Simulation summary

Within r²SCAN, La12In3Bi in P4/mmm (remark: metallic, and in good metals electrons carry most of the heat) is found to have a bulk-to-shear modulus ratio of 1.66, a longitudinal sound velocity of 3.05 km s⁻¹, a transverse elastic wave velocity v_t of 1.77 km s⁻¹, an average sound velocity of 1.96 km s⁻¹, a Debye temperature θ_D of 182 K and a κ_L,min of 0.36 W/m·K.
cubic ZrCoCuAl in F-43m was studied in r²SCAN (remark: metallic, and in good metals electrons carry most of the heat), where its bulk-to-shear modulus ratio equals 2.02, its longitudinal sound velocity equals 5.85 km s⁻¹, its transverse elastic wave velocity v_t equals 3.19 km s⁻¹, its average sound velocity equals 3.56 km s⁻¹, its Debye temperature θ_D equals 433 K and its κ_L,min equals 1.1 W/m·K.
Within r²SCAN, orthorhombic Ti7As2S2 in Imm2 (remark: metallic, and in good metals electrons carry most of the heat) is found to have a bulk-to-shear modulus ratio of 1.91, a longitudinal sound velocity of 6.85 km s⁻¹, a transverse elastic wave velocity v_t of 3.81 km s⁻¹, an average sound velocity of 4.24 km s⁻¹, a Debye temperature θ_D of 508 K and a κ_L,min of 1.3 W/m·K.
Within r²SCAN, brannerite-type MgV2O6 is found to have a bulk-to-shear modulus ratio of 1.51, a longitudinal sound velocity of 5.51 km s⁻¹, a transverse elastic wave velocity v_t of 3.27 km s⁻¹, an average sound velocity of 3.62 km s⁻¹, a Debye temperature θ_D of 481 K and a κ_L,min of 1.3 W/m·K.